| compound | space group | case | functional | width W of the frontier d bands [eV] | strongest hopping in the frontier d bands [eV] | spread of the frontier d orbitals' levels [eV] |
|---|---|---|---|---|---|---|
| orthorhombic MoF3 | Cmmm | bands: r2scan | r2SCAN | 1.74 | 0.238 | 0.05 |